orthorhombic BaAg3Sn (space group Imma, No. 74) was studied in r²SCAN, where its barium 5p occupation number per atom equals 6.0, its band center ε_5p − EF of occupied Ba states equals -14.29 eV, its silver 4d occupation number per atom equals 9.9, its band center ε_4d − EF of occupied Ag states equals -5.06 eV, its tin 5s occupation number per atom equals 1.6 and its band center ε_5s − EF of occupied Sn states equals -7.52 eV.

Within r2SCAN+rVV10, monoclinic Ba2Zn2SnAs4 (space group C2/m, No. 12) is found to have a barium 5p occupation number per atom of 6.0, a band center ε_5p − EF of occupied Ba states of -13.42 eV, a zinc 3d occupation number per atom of 10, a band center ε_3d − EF of occupied Zn states of -7.28 eV, a tin 5s occupation number per atom of 1.8 and a band center ε_5s − EF of occupied Sn states of -6.28 eV.

Within r²SCAN, orthorhombic Sc2VRu3 (space group Cmmm, No. 65) is found to have a scandium 3d occupation number per atom of 1.9, a band center ε_3d − EF of occupied Sc states of -2.12 eV, a vanadium 3d occupation number per atom of 3.7, a band center ε_3d − EF of occupied V states of -2.40 eV, a ruthenium 4d occupation number per atom of 7.4 and a band center ε_4d − EF of occupied Ru states of -2.32 eV.

Within r²SCAN, tetragonal SrPdZnGa2 (space group I-4m2, No. 119) is found to have a palladium 4d occupation number per atom of 9.4, a band center ε_4d − EF of occupied Pd states of -3.19 eV, a zinc 3d occupation number per atom of 9.9, a band center ε_3d − EF of occupied Zn states of -7.50 eV, a gallium 4s occupation number per atom of 1.4 and a band center ε_4s − EF of occupied Ga states of -6.45 eV.

rhombohedral Cd2Ga3CrO8 (space group R-3m, No. 166) was studied in r2SCAN+U, where its chromium 3d occupation number per atom equals 4.1, its mean energy of the filled chromium 3d states measured from the valence band edge equals -1.64 eV, its oxygen 2p occupation number per atom equals 5.1 and its mean energy of the filled oxygen 2p states measured from the valence band edge equals -2.84 eV.

P2-NaCoO2 (space group P63/mmc) was studied in r2SCAN+U, where its cobalt 3d occupation number per atom equals 7.2, its mean energy of the filled cobalt 3d states measured from the valence band edge equals -1.94 eV, its oxygen 2p occupation number per atom equals 5.1 and its mean energy of the filled oxygen 2p states measured from the valence band edge equals -3.14 eV.

Ba2Rh3PtSb4 (space group P-4m2) was studied in r²SCAN, where its antimony 5s occupation number per atom equals 1.6, its band center ε_5s − EF of occupied Sb states equals -9.83 eV, its antimony 5p occupation number per atom equals 3.6 and its band center ε_5p − EF of occupied Sb states equals -3.45 eV.

monoclinic Ba2Co3F10 (space group C2/m, No. 12) was studied in r2SCAN+U, where its barium 5p occupation number per atom equals 6.0, its mean energy of the filled barium 5p states measured from the valence band edge equals -10.86 eV, its cobalt 3d occupation number per atom equals 7.1, its mean energy of the filled cobalt 3d states measured from the valence band edge equals -2.22 eV, its fluorine 2p occupation number per atom equals 5.8 and its mean energy of the filled fluorine 2p states measured from the valence band edge equals -3.85 eV.

Mg2Ir2Zn (space group Immm) was studied in r²SCAN, where its iridium 5d occupation number per atom equals 8.5, its band center ε_5d − EF of occupied Ir states equals -2.58 eV, its zinc 3d occupation number per atom equals 9.9 and its band center ε_3d − EF of occupied Zn states equals -7.11 eV.

hexagonal ScHfPt4In2 (space group P-6m2, No. 187) was studied in r²SCAN, where its indium 5s occupation number per atom equals 1.2, its band center ε_5s − EF of occupied In states equals -6.46 eV, its indium 5p occupation number per atom equals 2.3 and its band center ε_5p − EF of occupied In states equals -3.59 eV.

Within r²SCAN, monoclinic Sc3CuGe3 (space group C2/m, No. 12) is found to have a scandium 3d occupation number per atom of 1.9, a band center ε_3d − EF of occupied Sc states of -1.97 eV, a copper 3d occupation number per atom of 9.7, a band center ε_3d − EF of occupied Cu states of -3.92 eV, a germanium 4s occupation number per atom of 1.4 and a band center ε_4s − EF of occupied Ge states of -9.16 eV.

orthorhombic RhCu5 (space group Cmmm, No. 65) was studied in r²SCAN, where its rhodium 4d occupation number per atom equals 8.7, its band center ε_4d − EF of occupied Rh states equals -2.18 eV, its copper 3d occupation number per atom equals 9.8 and its band center ε_3d − EF of occupied Cu states equals -2.76 eV.

Sc2AgAl2 (space group C2/m) was studied in r²SCAN, where its scandium 3d occupation number per atom equals 1.8, its band center ε_3d − EF of occupied Sc states equals -1.44 eV, its silver 4d occupation number per atom equals 9.7, its band center ε_4d − EF of occupied Ag states equals -5.59 eV, its aluminum 3p occupation number per atom equals 2.7 and its band center ε_3p − EF of occupied Al states equals -2.40 eV.

Within r²SCAN, tetragonal Sc4MgIr5 (space group P4/mmm, No. 123) is found to have a scandium 3d occupation number per atom of 1.9, a band center ε_3d − EF of occupied Sc states of -2.69 eV, an iridium 5d occupation number per atom of 8.2 and a band center ε_5d − EF of occupied Ir states of -2.70 eV.

orthorhombic Ti6CuAl5 (space group Cmmm, No. 65) was studied in r²SCAN, where its titanium 3d occupation number per atom equals 3.0, its band center ε_3d − EF of occupied Ti states equals -1.77 eV, its copper 3d occupation number per atom equals 9.6, its band center ε_3d − EF of occupied Cu states equals -3.37 eV, its aluminum 3p occupation number per atom equals 2.5 and its band center ε_3p − EF of occupied Al states equals -3.11 eV.

Within r²SCAN, orthorhombic SrPdIn (space group Pnma, No. 62) is found to have a palladium 4d occupation number per atom of 9.5, a band center ε_4d − EF of occupied Pd states of -2.86 eV, an indium 5s occupation number per atom of 1.4, a band center ε_5s − EF of occupied In states of -5.41 eV, an indium 5p occupation number per atom of 2.4 and a band center ε_5p − EF of occupied In states of -2.08 eV.

Within r²SCAN, tetragonal Ho4Co3Ga16 (space group P4/mmm, No. 123) is found to have a gallium 4p occupation number per atom of 2.0 and a band center ε_4p − EF of occupied Ga states of -3.59 eV.

Within r²SCAN, rhombohedral Hf2Ni3Zn2 (space group R-3m, No. 166) is found to have a hafnium 5d occupation number per atom of 3.4, a band center ε_5d − EF of occupied Hf states of -2.84 eV, a nickel 3d occupation number per atom of 8.9, a band center ε_3d − EF of occupied Ni states of -2.44 eV, a zinc 3d occupation number per atom of 9.9 and a band center ε_3d − EF of occupied Zn states of -7.52 eV.

monoclinic BaSr4Ag (space group P21/m, No. 11) was studied in r²SCAN, where its barium 5p occupation number per atom equals 6.0, its band center ε_5p − EF of occupied Ba states equals -14.95 eV, its silver 4d occupation number per atom equals 9.9 and its band center ε_4d − EF of occupied Ag states equals -5.05 eV.

Within r²SCAN, cubic NbFe4Pd (space group F-43m, No. 216) is found to have a niobium 4d occupation number per atom of 4.3, a band center ε_4d − EF of occupied Nb states of -2.59 eV, an iron 3d occupation number per atom of 6.7, a band center ε_3d − EF of occupied Fe states of -2.64 eV, a palladium 4d occupation number per atom of 9.2 and a band center ε_4d − EF of occupied Pd states of -3.46 eV.

TiNb2Ge2 (space group P4/mbm) was studied in r²SCAN, where its titanium 3d occupation number per atom equals 2.8, its band center ε_3d − EF of occupied Ti states equals -1.80 eV, its niobium 4d occupation number per atom equals 4.5, its band center ε_4d − EF of occupied Nb states equals -2.58 eV, its germanium 4s occupation number per atom equals 1.2 and its band center ε_4s − EF of occupied Ge states equals -9.92 eV.

Within r²SCAN, monoclinic Pt3CuGa (space group C2/c, No. 15) is found to have a gallium 4p occupation number per atom of 2.3 and a band center ε_4p − EF of occupied Ga states of -4.74 eV.

C30H24N4O2 (space group P1) was studied in r2SCAN+rVV10, where its carbon 2p occupation number per atom equals 2.7, its mean energy of the filled carbon 2p states measured from the valence band edge equals -5.14 eV, its hydrogen 1s occupation number per atom equals 0.7, its mean energy of the filled hydrogen 1s states measured from the valence band edge equals -5.97 eV, its oxygen 2p occupation number per atom equals 4.6 and its mean energy of the filled oxygen 2p states measured from the valence band edge equals -4.66 eV.

Within r2SCAN+U, monoclinic Mg2NiO3 (space group C2/m, No. 12) is found to have a nickel 3d occupation number per atom of 8.2, a mean energy of the filled nickel 3d states measured from the valence band edge of -2.52 eV, an oxygen 2p occupation number per atom of 5.4 and a mean energy of the filled oxygen 2p states measured from the valence band edge of -2.59 eV.